HfZr<sub>2</sub>N<sub>3</sub> (space group Immm, orthorhombic) | r²SCAN | conventional cell volume: 142.9 Å³ | number of formula units Z: 2
PuTl<sub>7</sub> (space group Fm-3m, cubic) | r²SCAN | conventional cell volume: 919.4 Å³ | number of atoms in the cell: 32
cobalt monoselenide (space group P6<sub>3</sub>/mmc, hexagonal) | PBEsol | conventional cell volume (Z = 2): 55.98 Å³
Bi2Co2Ga2O9 (space group Pbam) | PBE+U | conventional cell volume: 380.1 Å³ | number of atoms in the cell: 30